| compound | symmetry | case | method | theoretical lowest direct bandgap [eV] |
|---|---|---|---|---|
| C3H12GaN | R3m | at 8 GPa | HSE06+D3 | 6.856 |